DFT results

[r2SCAN] NbMn2AlC2 (P6_3/mmc), (0001) facet: surface energy σ = 1.81 J m-2
[PBEsol] KAgSiF6 (P312), on the lattice of RbAgSiF6: calculated Eg^dir = 3.220 eV
[r2SCAN] CsSc4SiO2Te2 (P4/mmm), (001) facet: surface energy σ = 0.26 J m-2
[r2SCAN+rVV10] nickel germanide (001) [Pnma]/calcium oxide (100) [Fm-3m] (remark: this method failed a lab check: work of separation): work of separation = 1.05 J m-2